[r²SCAN+rVV10 with HSE06 band edges] Mg2Cd2TeSe3 in C2, Cd vacancy, in the growth that favours it most: E_form (EF at midgap) = 1.81 eV
[r²SCAN+rVV10 with HSE06 band edges] CsTmS2 in R-3m, #166, antisite Tm on the Cs sublattice (Tm_Cs), in the growth that favours it most (remark: further charges may be stable): E_form (EF at midgap) = 0.90 eV
[r²SCAN with HSE06 band edges] scheelite-type potassium tetraoxotechnetate(VII), H at an interstitial site (H_i), in the growth that favours it most: E_form (EF at midgap) = 0.29 eV
[r²SCAN with HSE06 band edges] Sr2P2S6 in P2_1/c, #14, F incorporated on the S sublattice (F_S), site 4e at 0.09 0.2 0.94, in the growth that favours it most (remark: further charges may be stable): E_form (EF at midgap) = 1.34 eV
[r²SCAN+rVV10 with HSE06 band edges] Cd4SeS3 in R3m, N on S's site, site 3a at 0 0 0.06, in the growth that favours it most (remark: further charges may be stable): E_form (EF at midgap) = 2.88 eV
[r²SCAN with HSE06 band edges] FePS in P2_1/c, #14, F incorporated on the S sublattice (F_S), in the growth that favours it most: E_form (EF at midgap) = 2.36 eV
[r²SCAN+rVV10 with HSE06 band edges] Ca2BiF in P2_1/c, #14, H at an interstitial site (H_i), in the growth that favours it most: E_form (EF at midgap) = 0.98 eV
[r²SCAN with HSE06 band edges] Y4Ti3GeO14 in R-3m, Y vacancy, site 3a at 0 0 0, in the growth that favours it most: E_form (EF at midgap) = 0.59 eV
[r²SCAN with HSE06 band edges] Al4C2SeS in I-4, N on S's site, in the growth that favours it most (remark: further charges may be stable): E_form (EF at midgap) = 2.69 eV
[r²SCAN with HSE06 band edges] Sc3Ga5O12 in Ia-3d, Ga vacancy, site 24d at 0.38 0 0.25, in the growth that favours it most: E_form (EF at midgap) = 2.49 eV
[r²SCAN with HSE06 band edges] Cs(NH3)NH2 in Pnma, Cs vacancy, in equilibrium with the phases into which the crystal would decompose (remark: further charges may be stable): E_form (EF at midgap) = 1.76 eV
[r²SCAN with HSE06 band edges] monoclinic sodium metathioantimonite, Na-site vacancy (V_Na), in the growth that favours it most: E_form (EF at midgap) = -0.09 eV
[r²SCAN+rVV10 with HSE06 band edges] Cu3Ga3Te4Se2 in C2, F on Se's site, site 2a at 0 0.25 0, in the growth that favours it most: E_form (EF at midgap) = 1.87 eV
[r²SCAN with HSE06 band edges] xenotime-type holmium(III) arsenate, N incorporated on the O sublattice (N_O), in the growth that favours it most: E_form (EF at midgap) = 3.42 eV
[r²SCAN with HSE06 band edges] NaCuTiS3 in Pnma, #62, Na-site vacancy (V_Na), in the growth that favours it most (remark: further charges may be stable): E_form (EF at midgap) = 0.03 eV
[r²SCAN with HSE06 band edges] scheelite-type scandium orthovanadate, Pr incorporated on the Sc sublattice (Pr_Sc), in the growth that favours it most (remark: further charges may be stable): E_form (EF at midgap) = 0.99 eV
[r²SCAN with HSE06 band edges] La2Si2O7 in C2/m, F on O's site, site 4i at 0.36 0 0.71, in the growth that favours it most (remark: further charges may be stable): E_form (EF at midgap) = 0.42 eV
[r²SCAN with HSE06 band edges] In2GeS4 in Pnma, #62, Mg incorporated on the In sublattice (Mg_In), site 4c at 0.12 0.25 0.64, in the growth that favours it most (remark: further charges may be stable): E_form (EF at midgap) = 0.38 eV
[r²SCAN with HSE06 band edges] Tl3BS3 in P2_1/m, #11, Pb incorporated on the Tl sublattice (Pb_Tl), site 4f at 0.28 0.55 0.67, in the growth that favours it most: E_form (EF at midgap) = 0.31 eV
[r²SCAN with HSE06 band edges] In(SeO3)(OH) in P-1, H vacancy, site 2i at 0.16 0.24 0.39, in the growth that favours it most: E_form (EF at midgap) = 1.30 eV
[r²SCAN with HSE06 band edges] BaSrMgSi2O7 in P2_1, #4, Al incorporated on the Si sublattice (Al_Si), site 2a at 0.46 0.2 0.88, in the growth that favours it most: E_form (EF at midgap) = 0.66 eV
[r²SCAN with HSE06 band edges] LaZn3As3 in Pnma, #62, H at an interstitial site (H_i), in the growth that favours it most: E_form (EF at midgap) = 1.47 eV
[r²SCAN+rVV10 with HSE06 band edges] stannite Ag2CdGeSe4, Er incorporated on the Cd sublattice (Er_Cd), in the growth that favours it most: E_form (EF at midgap) = 1.05 eV
[r²SCAN with HSE06 band edges] YIn3S6 in P21/m, Y vacancy, in the growth that favours it most (remark: further charges may be stable): E_form (EF at midgap) = 0.75 eV
[r²SCAN+rVV10 with HSE06 band edges] KAgHfTe2Se in P2_1/m, #11, F incorporated on the Te sublattice (F_Te), site 2e at 0.78 0.25 0.06, in the growth that favours it most: E_form (EF at midgap) = 1.54 eV
[r²SCAN+rVV10 with HSE06 band edges] Na4HgP2 in R-3m, #166, Hg-site vacancy (V_Hg), in the growth that favours it most: E_form (EF at midgap) = 1.47 eV
[r²SCAN with HSE06 band edges] La3AgO6 in P2/m, #10, native Ag interstitial (Ag_i), in equilibrium with the phases into which the crystal would decompose (remark: further charges may be stable): E_form (EF at midgap) = 1.76 eV
[r²SCAN with HSE06 band edges] AgGaSiS4 in I-4, #82, Ni incorporated on the Ga sublattice (Ni_Ga), in the growth that favours it most (remark: further charges may be stable): E_form (EF at midgap) = 0.38 eV
[r²SCAN+rVV10 with HSE06 band edges] Mg3ZnTe4 in P-43m, #215, antisite Mg on the Zn sublattice (Mg_Zn), in the growth that favours it most (remark: Its formation energy is below zero at every Fermi level, so either the crystal takes up this defect in bulk, or a competing phase that would limit it isn't listed): E_form (EF at midgap) = -0.11 eV
[r²SCAN with HSE06 band edges] AlVO4 (aluminium orthovanadate) in C2/m, #12, native O interstitial (O_i), in the growth that favours it most: E_form (EF at midgap) = 3.06 eV
[r²SCAN with HSE06 band edges] ScIn(BO3)2 in R-3, #148, antisite Sc on the In sublattice (Sc_In), in the growth that favours it most (remark: further charges may be stable): E_form (EF at midgap) = -0.05 eV
[r²SCAN with HSE06 band edges] RhPSe in P2_13, #198, F incorporated on the Se sublattice (F_Se), in the growth that favours it most: E_form (EF at midgap) = 2.00 eV